{"compound": "Mo2TeSeS2", "space_group": "P3m1", "system": "300 K", "method": "r2SCAN+rVV10", "median mean free path of heat-carrying phonons [nm]": 120, "median group velocity of heat-carrying phonons [km s⁻¹]": 3.1, "κ-weighted median phonon relaxation time [ps]": 30}
{"compound": "rock-salt MnN", "system": "300 K", "method": "DFT-r2SCAN", "median mean free path of heat-carrying phonons [nm]": 36, "median group velocity of heat-carrying phonons [km s⁻¹]": 4.0, "κ-weighted median phonon relaxation time [ps]": 8.7}
{"compound": "Ge2P2S6", "space_group": "P21/c", "system": "600 K", "method": "DFT-r2SCAN", "median mean free path of heat-carrying phonons [nm]": 16, "median group velocity of heat-carrying phonons [km s⁻¹]": 2.2, "κ-weighted median phonon relaxation time [ps]": 7.4}
{"compound": "RbVCl3", "space_group": "P63/mmc", "system": "300 K", "method": "r2SCAN+U+rVV10", "median mean free path of heat-carrying phonons [nm]": 2.5, "median group velocity of heat-carrying phonons [km s⁻¹]": 1.8, "κ-weighted median phonon relaxation time [ps]": 1.6}